MgVSi2O6 (space group C2/c)
functional: r²SCAN
unit-cell volume: 440.0 Å³
number of formula units Z: 4